DFT results

Task: estimate the r²SCAN result for RhPt5 [C2/m].
Answer: net magnetization 0.51 μB per atom

Task: estimate the LDA result for Mg4SSe3 [Pmn21].
Answer: heat of formation -1.34 eV atom⁻¹

Task: estimate the r²SCAN result for TiCoSn [Pnma].
Answer: unsigned on-site spin magnetic moment (Co, w/ SOC) 1.36 Bohr magnetons

Task: estimate the r²SCAN+rVV10 result for hole self-trapping in diindium tritelluride [I41md] (remark: no self-trapped carrier was found).
Answer: polaron stabilization energy 0.00 eV